{"compound": "HfTi3Ni4Sn4", "space_group": "P-43m", "method": "DFT-PBEsol", "average linear thermal expansion coefficient at 300 K [ppm/°C]": 8.368, "heat-capacity-weighted average of the mode Grüneisen parameters at 300 K": 1.559, "heat capacity at constant pressure (300 K) [J/(mol K)]": 281.3, "298.15 K entropy [J/(mol K)]": 358.9}